DFT results

Formula  Symmetry  Theory  Vibrational entropy (50 K) [J/(mol K)]  Vibrational entropy (100 K) [J/(mol K)]  Vibrational entropy (200 K) [J/(mol K)]  Vibrational entropy (298 K) [J/(mol K)]  Vibrational entropy (600 K) [J/(mol K)]  Vibrational entropy (1000 K) [J/(mol K)]
La2MoO6  P21/c, #14  r2SCAN  22.5  63.9  143.1  208.8  346.5  456.3
Ca5In2P6  Pbam, #55  r2SCAN  32  120  280  395  611  775
LaScF6  Fm-3m  r2SCAN  36.8  93.6  184.0  250.4  380.0  479.2
NiMn2O8  P-3  r2SCAN+U+rVV10  19  62  145  214  368  498